{"formula": "Fe3MnO5", "sg": "Cmcm", "xc": "harmonic phonons (r2SCAN+U, with PBEsol+U's Born charges)", "r2SCAN+U top-to-bottom frequency ratio of the first phonon gap (1 if gapless)": 1, "phonon zero-point energy EZP from r2SCAN with a Hubbard U correction [meV per atom]": 59.6, "r2SCAN+U vibrational entropy S_vib at 298 K [J/(mol K)]": 178.2, "vibrational heat capacity Cv at 298 K from r2SCAN+U harmonic phonons [J/(mol K)]": 180.9}
{"formula": "NiO6WY", "sg": "Pna21", "xc": "r2SCAN+U, harmonic", "r2SCAN+U top-to-bottom frequency ratio of the first phonon gap (1 if gapless)": 1.03, "phonon zero-point energy EZP from r2SCAN with a Hubbard U correction [meV per atom]": 70.4, "r2SCAN+U vibrational entropy S_vib at 298 K [J/(mol K)]": 157.5}
{"formula": "BeCu2O3", "sg": "Pmmn", "xc": "harmonic phonons (r2SCAN+U+rVV10, with PBEsol+U's Born charges)", "r2SCAN+U top-to-bottom frequency ratio of the first phonon gap (1 if gapless)": 1.03, "phonon zero-point energy EZP from r2SCAN with a Hubbard U correction [meV per atom]": 73.8, "r2SCAN+U vibrational entropy S_vib at 298 K [J/(mol K)]": 108.0, "vibrational heat capacity Cv at 298 K from r2SCAN+U harmonic phonons [J/(mol K)]": 108.6}
{"formula": "delafossite LaCuO2", "sg": "R-3m", "xc": "r2SCAN+U, harmonic", "r2SCAN+U top-to-bottom frequency ratio of the first phonon gap (1 if gapless)": 1.31, "phonon zero-point energy EZP from r2SCAN with a Hubbard U correction [meV per atom]": 49.6, "r2SCAN+U vibrational entropy S_vib at 298 K [J/(mol K)]": 110.4}
{"formula": "AgUF6", "sg": "P42/m", "case": "element: F", "xc": "harmonic phonons (r2SCAN+U, with PBEsol+U's Born charges)", "r2SCAN+U top-to-bottom frequency ratio of the first phonon gap (1 if gapless)": 1.06, "phonon zero-point energy EZP from r2SCAN with a Hubbard U correction [meV per atom]": 42.0, "r2SCAN+U vibrational entropy S_vib at 298 K [J/(mol K)]": 248.0, "vibrational heat capacity Cv at 298 K from r2SCAN+U harmonic phonons [J/(mol K)]": 176.0, "fluorine phonon band centre calculated with r2SCAN+U [cm^-1]": 264.9, "average force constant of fluorine (r²SCAN+U) [N/m]": 102}
{"formula": "CuBe4O5", "sg": "Imma", "xc": "harmonic phonons (r2SCAN+U, with PBEsol+U's Born charges)", "r2SCAN+U top-to-bottom frequency ratio of the first phonon gap (1 if gapless)": 1, "phonon zero-point energy EZP from r2SCAN with a Hubbard U correction [meV per atom]": 105.3, "r2SCAN+U vibrational entropy S_vib at 298 K [J/(mol K)]": 92, "vibrational heat capacity Cv at 298 K from r2SCAN+U harmonic phonons [J/(mol K)]": 140}
{"formula": "Na4NiO3", "sg": "Cc", "case": "element: Ni", "xc": "harmonic phonons (r2SCAN+U, with PBEsol+U's Born charges)", "r2SCAN+U top-to-bottom frequency ratio of the first phonon gap (1 if gapless)": 1.03, "phonon zero-point energy EZP from r2SCAN with a Hubbard U correction [meV per atom]": 48.4, "r2SCAN+U vibrational entropy S_vib at 298 K [J/(mol K)]": 202.4, "vibrational heat capacity Cv at 298 K from r2SCAN+U harmonic phonons [J/(mol K)]": 171.2, "centroid of the Ni partial vibrational DOS (r2SCAN+U) [cm^-1]": 195, "average force constant of nickel (r²SCAN+U) [N/m]": 208}
{"formula": "FeO3Tl", "sg": "Pnma", "xc": "harmonic phonons (r2SCAN+U, with PBEsol+U's Born charges)", "r2SCAN+U top-to-bottom frequency ratio of the first phonon gap (1 if gapless)": 1, "phonon zero-point energy EZP from r2SCAN with a Hubbard U correction [meV per atom]": 55.9, "r2SCAN+U vibrational entropy S_vib at 298 K [J/(mol K)]": 115.5, "vibrational heat capacity Cv at 298 K from r2SCAN+U harmonic phonons [J/(mol K)]": 102.0}
{"formula": "ZnNiGeO4", "sg": "P4122", "xc": "harmonic phonons (r2SCAN+U, with PBEsol+U's Born charges)", "r2SCAN+U top-to-bottom frequency ratio of the first phonon gap (1 if gapless)": 1, "phonon zero-point energy EZP from r2SCAN with a Hubbard U correction [meV per atom]": 71.6, "r2SCAN+U vibrational entropy S_vib at 298 K [J/(mol K)]": 116.9, "vibrational heat capacity Cv at 298 K from r2SCAN+U harmonic phonons [J/(mol K)]": 129.5}
{"formula": "Cr3LaO6", "sg": "Cmcm", "xc": "harmonic phonons (r2SCAN+U, with PBEsol+U's Born charges)", "r2SCAN+U top-to-bottom frequency ratio of the first phonon gap (1 if gapless)": 1.05, "phonon zero-point energy EZP from r2SCAN with a Hubbard U correction [meV per atom]": 72.4, "r2SCAN+U vibrational entropy S_vib at 298 K [J/(mol K)]": 161, "vibrational heat capacity Cv at 298 K from r2SCAN+U harmonic phonons [J/(mol K)]": 184}
{"formula": "monoclinic CuO", "sg": "C2/c", "xc": "harmonic phonons (r2SCAN+U, with PBEsol+U's Born charges)", "r2SCAN+U top-to-bottom frequency ratio of the first phonon gap (1 if gapless)": 1, "phonon zero-point energy EZP from r2SCAN with a Hubbard U correction [meV per atom]": 62.7, "r2SCAN+U vibrational entropy S_vib at 298 K [J/(mol K)]": 40.4, "vibrational heat capacity Cv at 298 K from r2SCAN+U harmonic phonons [J/(mol K)]": 39.0, "experimental value": "standard entropy = 42.63 J/(mol K) (tenorite, 298.15 K), heat capacity = 42.3 J/(mol K) (298 K)"}
{"formula": "2H-AlCuO2", "sg": "P63/mmc", "xc": "r2SCAN+U, harmonic", "r2SCAN+U top-to-bottom frequency ratio of the first phonon gap (1 if gapless)": 1, "phonon zero-point energy EZP from r2SCAN with a Hubbard U correction [meV per atom]": 77.8, "r2SCAN+U vibrational entropy S_vib at 298 K [J/(mol K)]": 65.2, "experimental value": "AlCuO2 (R-3m): standard entropy = 67 J/(mol K) (298 K)"}
{"formula": "CoKMn2O6", "sg": "P-31m", "xc": "harmonic phonons (r2SCAN+U, with PBEsol+U's Born charges)", "r2SCAN+U top-to-bottom frequency ratio of the first phonon gap (1 if gapless)": 1.06, "phonon zero-point energy EZP from r2SCAN with a Hubbard U correction [meV per atom]": 77.5, "r2SCAN+U vibrational entropy S_vib at 298 K [J/(mol K)]": 158, "vibrational heat capacity Cv at 298 K from r2SCAN+U harmonic phonons [J/(mol K)]": 176}
{"formula": "Li2O3V", "sg": "C2/m", "xc": "harmonic phonons (r2SCAN+U, with PBEsol+U's Born charges)", "r2SCAN+U top-to-bottom frequency ratio of the first phonon gap (1 if gapless)": 1, "phonon zero-point energy EZP from r2SCAN with a Hubbard U correction [meV per atom]": 73.1, "r2SCAN+U vibrational entropy S_vib at 298 K [J/(mol K)]": 89.4, "vibrational heat capacity Cv at 298 K from r2SCAN+U harmonic phonons [J/(mol K)]": 110.4}
{"formula": "HfO4V", "sg": "P2/c", "xc": "harmonic phonons (r2SCAN+U, with PBEsol+U's Born charges)", "r2SCAN+U top-to-bottom frequency ratio of the first phonon gap (1 if gapless)": 1, "phonon zero-point energy EZP from r2SCAN with a Hubbard U correction [meV per atom]": 73.5, "r2SCAN+U vibrational entropy S_vib at 298 K [J/(mol K)]": 100.2, "vibrational heat capacity Cv at 298 K from r2SCAN+U harmonic phonons [J/(mol K)]": 109.2}
{"formula": "NpO4Rb2", "sg": "I4/mmm", "xc": "harmonic phonons (r2SCAN+U, with PBEsol+U's Born charges)", "r2SCAN+U top-to-bottom frequency ratio of the first phonon gap (1 if gapless)": 1.07, "phonon zero-point energy EZP from r2SCAN with a Hubbard U correction [meV per atom]": 45.9, "r2SCAN+U vibrational entropy S_vib at 298 K [J/(mol K)]": 207.9, "vibrational heat capacity Cv at 298 K from r2SCAN+U harmonic phonons [J/(mol K)]": 150.5}